First-principles data

According to HSE, triclinic SrAg₂GeS₂Se₂ (P1) (ordered, space group P1, 50% unlike pairs) has a heat of formation of -0.81 eV per atom. According to r²SCAN, rhombohedral In₃GaO₆ (indium gallium oxide) (R-3) has a density of 6.93 g/cm3, an energy relative to competing phases of 19 meV atom⁻¹ and a cohesive energy of 4.57 eV per atom. According to r2SCAN+U shifted to the HSE06 gap, rhombohedral Ca₄NiO₆ (calcium nickel oxide) (R-3c) has an energy at which direct absorption first reaches 1 per micrometre of 3.05 eV, a calculated blueshift of the absorption onset from the bandgap of 0.03 eV, an energy at which direct absorption first reaches 10 per micrometre of 3.10 eV, a direct optical absorption coefficient α at λ = 589 nm of 0.00 per μm and an ideal PCE at 0.5 μm absorber thickness (direct transitions only) of 4.1 %. At the r²SCAN level, SrPt2SbAs (P4/nmm) shows a plasma frequency of 4.19 eV, an rms Fermi velocity ⟨v_F²⟩^(1/2) of 5.26 ×10⁵ m/s, a ρ·λ of 17.6 ×10⁻¹⁶ Ω m², a lowest plasma frequency ωp of 2.27 eV, an ωp,max of 4.87 eV and a best-axis ρλ of 13.2 ×10⁻¹⁶ Ω m². At the r2SCAN+U level, tetragonal LiScVF₆ (lithium scandium vanadium fluoride) (P4₂nm) shows an electric field gradient (EFG) Vzz at lithium nuclei of -0.044 ×10²¹ V/m², a Li-site field-gradient asymmetry parameter of 0.23, a Li NQCC (absolute value) of 0.043 MHz, a maximum lithium nuclear quadrupole resonance (NQR) frequency of 0.022 MHz, an electric field gradient (EFG) Vzz at scandium nuclei of 2.02 ×10²¹ V/m² and a Sc-site field-gradient asymmetry parameter of 0.81. According to HISS, monoclinic C₁₀H₁₀Br₄N₂Pt (C2/m) (at the lattice parameters of C₁₀H₁₀Cl₄N₂Pt) has a calculated lowest direct bandgap of 2.378 eV. At the r²SCAN level, Sr2FeTiO6 (P4/mmm) shows a site-averaged Fe spin moment (incl. induced contributions) of 3.92 μB. At the HSE level, the 3d5/2 core orbital of strontium in trigonal Sr₂Pd₁₂P₇ (strontium palladium phosphide) (P-3) shows a binding energy below the Fermi energy of 131.37 eV. At the r²SCAN level, monoclinic VCr₃Al intermetallic (Cm) shows a stiffness matrix element C46 of 2.9 GPa. According to r2SCAN+U, monoclinic Rb₂NpBr₄F₂ (C2/m) has a heat of formation of -2.44 eV per atom. At the r²SCAN level, hexagonal Y₃IrIn₃Ge₂ (yttrium iridium indium germanide) (P-62m) shows a mean Bader charge on yttrium atoms of 1.62 e, a mean Bader charge on iridium atoms of -1.82 e, a mean Bader charge on indium atoms of 0.06 e and a mean Bader charge on germanium atoms of -1.61 e. According to PET-OMAD-S (machine-learned potential), SrGa2 (P6/mmm) has a cell volume per atom of 25.0 Å³/atom.